Calculated properties

ZnGa2GeN4 in I-42m, tetragonal, temperature: 300 / GGA-PBEsol / PBEsol phonon thermal conductivity in the c direction at 300 K from the Boltzmann transport equation 90.57 W/m·K